compound	symmetry	case	theory	γ [mJ/(mol K²)]
MoCoNi(11-20) surface	P3m1, no. 156	3.9 Å film	PBEsol+DMFT	19.980
Ti2MoAl	P42/mmc	-	PBEsol+DMFT	19.236
niobium diphosphide (NbP<sub>2</sub>)	C2/m, no. 12	-	PBEsol+DMFT	0.300
ZrNbAs	I4/mmm, no. 139	-1.6% biaxial strain in the (001) plane	PBEsol+DMFT	3.501